compound & symmetry & functional & result \\
\hline
anti-rutile-structured dititanium nitride (110) with a titanium nitride (001) overlayer & - & r2SCAN+rVV10 & work of separation 2.14 J m⁻²; effective work of adhesion min(W_sep, 2γ_metal) 2.14 J m⁻²; Young contact angle θY 78 degrees; interfacial spacing d 2.01 Å \\
Cs2PaMo3O12 & No. 166 & DFT-r2SCAN & N(EF) with SOC 0.35 per eV per atom \\